Simulation summary

BaCaTe2 (I41/amd) was studied in r2SCAN+rVV10, where its ΔE_hull equals 57 meV/atom, its atomization energy per atom equals 4.33 eV/atom, its crystallographic density Dx equals 4.74 g cm⁻³ and its ΔHf (incl. SOC) equals -1.956 eV/atom.
cubic FeSi64 (P-43m) was studied in r²SCAN, where its ΔE_hull equals 37 meV/atom, its atomization energy per atom equals 4.64 eV/atom and its crystallographic density Dx equals 2.38 g cm⁻³.
triclinic C12H12N2O3S (P-1) was studied in r2SCAN+rVV10, where its ΔE_hull equals 322 meV/atom, its atomization energy per atom equals 4.84 eV/atom and its crystallographic density Dx equals 1.54 g cm⁻³.
Within r²SCAN, tetragonal K3ReH8 (I-42m) is found to have a ΔE_hull of 0.0 meV/atom, an atomization energy per atom of 2.72 eV/atom, a crystallographic density Dx of 3.30 g cm⁻³ and a ΔHf (incl. SOC) of -0.319 eV/atom.
Within r2SCAN+rVV10, monoclinic Ca6Bi3P (P21/c) is found to have a ΔE_hull of 63 meV/atom, an atomization energy per atom of 3.52 eV/atom, a crystallographic density Dx of 4.41 g cm⁻³ and a ΔHf (incl. SOC) of -1.062 eV/atom.
MnGaO3 (Cmcm) was studied in r2SCAN+U, where its ΔE_hull equals 47 meV/atom and its crystallographic density Dx equals 5.46 g cm⁻³.
hexagonal Bi(BF4)3 (P63/m) was studied in r²SCAN, where its ΔE_hull equals 0.0 meV/atom, its atomization energy per atom equals 4.90 eV/atom, its crystallographic density Dx equals 3.91 g cm⁻³ and its ΔHf (incl. SOC) equals -2.892 eV/atom.
Ac2TeS2 (P-3m1) was studied in r2SCAN+rVV10, where its ΔE_hull equals 0.0 meV/atom, its atomization energy per atom equals 5.65 eV/atom, its crystallographic density Dx equals 6.48 g cm⁻³ and its ΔHf (incl. SOC) equals -2.372 eV/atom.
orthorhombic Pb15TiO17 (Pmm2) was studied in r2SCAN+rVV10, where its ΔE_hull equals 5 meV/atom, its atomization energy per atom equals 4.49 eV/atom, its crystallographic density Dx equals 9.25 g cm⁻³ and its ΔHf (incl. SOC) equals -1.360 eV/atom.
Within r²SCAN, Li4P2O8·4H2O (P21/c) is found to have a ΔE_hull of 62 meV/atom, an atomization energy per atom of 4.23 eV/atom and a crystallographic density Dx of 1.98 g cm⁻³.
triclinic CdCl6 (P-1) was studied in r2SCAN+rVV10, where its ΔE_hull equals 54 meV/atom, its atomization energy per atom equals 1.99 eV/atom and its crystallographic density Dx equals 2.98 g cm⁻³.
Within r2SCAN+rVV10, rhombohedral K4Na3AgCl8 (R-3m) is found to have a ΔE_hull of 23 meV/atom, an atomization energy per atom of 3.31 eV/atom and a crystallographic density Dx of 2.52 g cm⁻³.
Within r2SCAN+rVV10, monoclinic Tl3SmSc2Te6 (C2/m) (remark: 4f levels left out) is found to have a ΔE_hull of 8 meV/atom, a crystallographic density Dx of 6.91 g cm⁻³ and a ΔHf (incl. SOC) of -1.093 eV/atom.
Within r²SCAN, orthorhombic SrTb2S4 (Pnma) (remark: 4f levels left out) is found to have a ΔE_hull of 0.0 meV/atom and a crystallographic density Dx of 5.11 g cm⁻³. As measured, it has a density of 5.16 g/cm³ (CaFe2O4 type, X-ray density).
triclinic FrSbO(OH)4 (P-1) was studied in r²SCAN, where its ΔE_hull equals 0.0 meV/atom, its crystallographic density Dx equals 4.98 g cm⁻³ and its ΔHf (incl. SOC) equals -1.383 eV/atom.
Within r2SCAN+rVV10, BeSiSb2 (I-42d) is found to have a ΔE_hull of 39 meV/atom, an atomization energy per atom of 3.53 eV/atom, a crystallographic density Dx of 4.79 g cm⁻³ and a ΔHf (incl. SOC) of 0.041 eV/atom.
cubic CaCu3Ga2Ru2O12 (Pn-3) was studied in r2SCAN+U, where its ΔE_hull equals 0.0 meV/atom and its crystallographic density Dx equals 6.33 g cm⁻³.
orthorhombic RbAg2AsS4 (I222) was studied in r2SCAN+rVV10, where its ΔE_hull equals 0.0 meV/atom, its atomization energy per atom equals 3.28 eV/atom and its crystallographic density Dx equals 4.36 g cm⁻³.
Within r²SCAN, monoclinic Sr2GdTaO6 (C2/m) is found to have a ΔE_hull of 10 meV/atom, an atomization energy per atom of 6.67 eV/atom, a crystallographic density Dx of 7.02 g cm⁻³ and a ΔHf (incl. SOC) of -3.408 eV/atom.
orthorhombic Y3GeS6 (Cmc21) was studied in r²SCAN, where its ΔE_hull equals 81 meV/atom, its atomization energy per atom equals 5.21 eV/atom and its crystallographic density Dx equals 3.79 g cm⁻³.
Within r2SCAN+rVV10, monoclinic K2HgSnI4 (C2/m) is found to have a ΔE_hull of 66 meV/atom, an atomization energy per atom of 2.46 eV/atom, a crystallographic density Dx of 4.75 g cm⁻³ and a ΔHf (incl. SOC) of -0.956 eV/atom.
rhombohedral GaTe (R3m) was studied in r2SCAN+rVV10, where its ΔE_hull equals 0.0 meV/atom, its atomization energy per atom equals 3.18 eV/atom, its crystallographic density Dx equals 5.40 g cm⁻³ and its ΔHf (incl. SOC) equals -0.405 eV/atom. As measured, GaTe (C2/m) has a formation enthalpy of -78 kJ/mol (298 K, calorimetry). As measured, GaTe (monoclinic, C2/m) has a density of 5.44 g/cm³.
Within r²SCAN, rhombohedral MgHgS2 (R3m) is found to have a ΔE_hull of 40 meV/atom, an atomization energy per atom of 2.94 eV/atom, a crystallographic density Dx of 4.94 g cm⁻³ and a ΔHf (incl. SOC) of -0.927 eV/atom.
Li2CePuCl8 (P2/m) was studied in r2SCAN+U, where its ΔE_hull equals 75 meV/atom and its crystallographic density Dx equals 3.51 g cm⁻³.